In2Te3Se2 (Cc) by at 0 K, r2SCAN -> largest clamped Pockels coefficient r 12.39 pm/V, largest clamped n³r 331.9 pm/V, largest clamped n³r over the permittivity along the field 18.94 pm/V
orthorhombic ordered PbZr0.2Ti0.8O3 (Cmm2) by at 0 K, r2SCAN+rVV10 -> largest clamped Pockels coefficient r 25.82 pm/V, largest clamped n³r 386.7 pm/V, clamped n³r over the permittivity along the field in the best direction 6.56 pm/V
triclinic NaVMoO6 (sodium vanadium molybdenum oxide) (P1) by at 0 K, r2SCAN+rVV10 -> largest clamped Pockels coefficient r 82.45 pm/V, largest clamped n³r 1075.9 pm/V, clamped n³r over the permittivity along the field in the best direction 24.08 pm/V